the static χ⁽²⁾, static, by perturbation theory gives tetragonal TlF (space group P4/nmm) a largest static nonlinear optical coefficient d for parallel polarisations of 0.00 pm/V and a powder average of the second-order non-linear coefficient d at zero frequency of 0.00 pm/V.